Computed values

compound; symmetry; system; method; remark; result
monoclinic Sr3CoNb2O9; C2/m, monoclinic; -; r2SCAN+U; -; "3d orbital population per Co atom (occupied states) 7.1; occupied Co 3d band centre relative to the VBM -2.42 eV; 4d orbital population per Nb atom (occupied states) 2.6; occupied Nb 4d band centre relative to the VBM -4.57 eV; 2p orbital population per O atom (occupied states) 5.1; occupied O 2p band centre relative to the VBM -3.07 eV"
SbO2; Pna21; holes; r2SCAN+SOC; -; "Seebeck coefficient at room temperature and a carrier concentration of 1e+18 cm⁻³ 647 μV/K; Seebeck coefficient at room temperature and a carrier concentration of 1e+19 cm⁻³ 450 μV/K; Seebeck coefficient at room temperature and a carrier concentration of 1e+20 cm⁻³ 259 μV/K; Seebeck coefficient at room temperature and a carrier concentration of 1e+21 cm⁻³ 107 μV/K"
tetragonal SrSnC; P4/nmm, tetragonal; -; HSE12s; -; "electronic DOS in a window of about ±0.2 eV centered on the Fermi energy 0.208 states/eV per atom; G_VRH 36.68 GPa; Young's modulus E in the Hill approximation 87.80 GPa; c11 92.02 GPa; c12 14.08 GPa; c13 25.40 GPa"
amorphous In0.53Ga0.21Zn0.16Sn0.1O1.47; -; -; r2SCAN+rVV10; "a learned potential made the glass; this method failed its lab check; its conductivities tend to be low"; "thermal conductivity (Allen-Feldman, 300 K) 0.804 W/m-K; thermal diffusivity D at room temperature 0.316 mm²/s"
cubic Y2O3; Ia-3, cubic; vacancy–Hf defect pair (Vac_Y–Hf_Y); hybrid DFT (HSE06); "the host may rearrange around Hf_Y–v_Y(+2); the host may rearrange around Hf_Y–v_Y(+1)"; "E(2+/+) - E_VBM 0.68 eV; E_CBM - E(2+/+) 4.98 eV"
cubic ScCuZnAl; F-43m, cubic; -; DFT (r2SCAN); -; "modulus of rigidity 56.0 GPa; Young's modulus 143 GPa; Poisson ratio (ν) 0.28; mass density 5.47 g cm⁻³; K 107 GPa; universal anisotropy 0.99"
tetragonal DyBi2O4Cl; P4/mmm, tetragonal; -; DFT (r2SCAN); 4f levels left out; "energy above the hull (EAH) 0.0 meV per atom; mass density 8.45 g cm⁻³; formation enthalpy with spin-orbit coupling -2.159 eV/atom"
monoclinic Nb4Au; C2/m, monoclinic; -; hybrid DFT (HSE06); -; electronic DOS in a window of about ±0.2 eV centered on the Fermi energy 0.722 states/eV per atom
orthorhombic VNO2F6; Cmmm, orthorhombic; at a pressure of 2 GPa; HSE06+D3(BJ); -; lowest zone-center optical phonon frequency (negative if imaginary) 17.78 1/cm
monoclinic Cd2MnI5Cl; Cm, monoclinic; uniaxial [100] strain of -1.5%; rVV10; -; "largest atomic spin magnetic moment 4.381 μ_B; elastic strain energy 0.828 meV per atom; axial stress under uniaxial loading (tensile positive) -0.518 GPa"
orthorhombic KGe3As3; Pnma, orthorhombic; -; r2SCAN+rVV10; -; "avg. Bader vol. (K) 22.6 Å3; avg. Bader vol. (Ge) 21.0 Å3; avg. Bader vol. (As) 30.6 Å3"
tetragonal BaAu2GaSn; I-4m2, tetragonal; -; DFT (r2SCAN); -; DOS at EF with SOC 0.44 per eV per atom
LiPb2NiO6; P1; -; r2SCAN+U shifted to the HSE06 gap; -; "theoretical absorption threshold measured from the band-gap energy 0.36 eV; energy at which direct absorption first reaches 10 per micrometre 2.74 eV; α_dir(589 nm) 7.0 per μm; η_max of an ideal 0.5 μm thick solar cell (direct transitions only) 24.2 %"
tetragonal SnGeVO6; P42nm, tetragonal; -; r2SCAN+U; -; "effective mass of holes in the a–b plane 5.7 mₑ; effective hole mass along the crystallographic c axis 10 mₑ"
CsRb3Np2S6; C2/m; -; r2SCAN+rVV10 shifted to the HSE06 gap; -; "RI at 589 nm (19° from the c axis) 2.13; refractive index for 589 nm light polarised at an angle of 10° to the b-axis 2.29; refractive index at 589 nm for light polarized at 34° to a 2.43"
tetragonal CsRb2VO4; I-42m, tetragonal; at a pressure of 2.5 GPa; r2SCAN+D3(BJ)-ATM; -; "lowest zone-center optical phonon frequency (negative if imaginary) 39.83 1/cm; average high-frequency dielectric constant 2.893; polarization-averaged long-wavelength refractive index 1.701; optical birefringence (extraordinary minus ordinary) 0.003"
triclinic EuZnIn12Se7S7; P1, triclinic; -; r2SCAN+rVV10; -; cell volume per atom 28 A^3/atom
SrIn2O4; Fd-3m; -; hybrid DFT (HSE06); -; enthalpy of formation -2.0 eV/atom
tetragonal LiCd2AlTe4; I-4, tetragonal; -; r2SCAN+rVV10; -; "main component Vzz of the EFG tensor at Li -0.025 ×10²¹ V/m²; lithium electric field gradient (EFG) asymmetry parameter 0.00; Li quadrupolar coupling magnitude 0.025 MHz; highest nuclear quadrupole resonance frequency of lithium 0.012 MHz; main component Vzz of the EFG tensor at Al -0.128 ×10²¹ V/m²; aluminum electric field gradient (EFG) asymmetry parameter 0.00"
triclinic C14H14O3; P-1, triclinic; -; r2SCAN+rVV10; -; "modulus of rigidity 6.2 GPa; Young's modulus 16.2 GPa; Poisson ratio (ν) 0.31; mass density 1.49 g cm⁻³; K 13.5 GPa; universal anisotropy 2.2"
orthorhombic HfTiP; Pnma, orthorhombic; -; DFT (r2SCAN); -; "Hf 5d PDOS at EF (states/eV/Hf atom) 0.58; Ti 3d PDOS at EF (states/eV/Ti atom) 1.35; P 3p PDOS at EF (states/eV/P atom) 0.069"
trigonal TlInZrCl6; P-31c, trigonal; -; r2SCAN+rVV10; -; "main component Vzz of the EFG tensor at Tl 5.71 ×10²¹ V/m²; thallium electric field gradient (EFG) asymmetry parameter 0.00; main component Vzz of the EFG tensor at In 2.45 ×10²¹ V/m²; indium electric field gradient (EFG) asymmetry parameter 0.00; In quadrupolar coupling magnitude 45.8 MHz; highest nuclear quadrupole resonance frequency of indium 7.63 MHz"
hexagonal Y6PdBi2; P-62m, hexagonal; -; r2SCAN+rVV10; -; "6p orbital population per Bi atom (occupied states) 3.8; occupied Bi 6p band center relative to the Fermi level -3.14 eV"
La11Rh4In9; Cmmm; -; DFT (r2SCAN); -; "La 5d PDOS at EF (states/eV/La atom) 0.72; La 4f PDOS at EF (states/eV/La atom) 0.094; Rh 4d PDOS at EF (states/eV/Rh atom) 0.33; In 5s PDOS at EF (states/eV/In atom) 0.024; In 5p PDOS at EF (states/eV/In atom) 0.58"
orthorhombic Cr5Rh6Ge; Immm, orthorhombic; -; DFT (r2SCAN); -; density of states at the Fermi level 0.74 per eV per atom
CdSnP2(100)/MgSiAs2(001) heterojunction; -; -; hybrid DFT (HSE06); not checked against measurements; "valence band offset ΔEv (positive if lower in MgSiAs2) -0.04 eV; conduction band offset ΔEc (positive if lower in MgSiAs2) -0.59 eV"
tetragonal Cu2InGaTe4; I-4, tetragonal; -; r2SCAN+D3(BJ); -; cell volume per atom 30 A^3/atom
spinel MgIn2O4; -; -; DFT (r2SCAN); -; "oxygen electric field gradient (EFG) asymmetry parameter 0.00; O quadrupolar coupling magnitude 0.348 MHz; highest nuclear quadrupole resonance frequency of oxygen 0.104 MHz"
C19H18FNO; P21; -; r2SCAN+rVV10; -; energy offset between the first and second valence bands 0.00 eV
trigonal K2LiFeH6; P-3m1, trigonal; -; DFT (r2SCAN); -; maximum integrated spin magnetization within an atomic sphere 0.87 μ_B
yellow-phase CsSnI3; Pnma, orthorhombic; -; hybrid DFT (HSE06); -; "optical dielectric constant 4.73; real part of the refractive index 2.17; refractive index anisotropy (Δn) 0.175; below-gap reflectance 0.137; electronic polarizability αe 28.7 Å³ per formula unit"
Mn3Fe3Ga2; P-4m2; (112) surface, slab: large; DFT (r2SCAN); -; "adsorption energy of COOH calculated with the r²SCAN functional -1.61 eV; adsorption energy of HCOO calculated with the r²SCAN functional -2.35 eV; COOH adsorption energy minus HCOO adsorption energy with the r2SCAN meta-GGA functional 0.735 eV"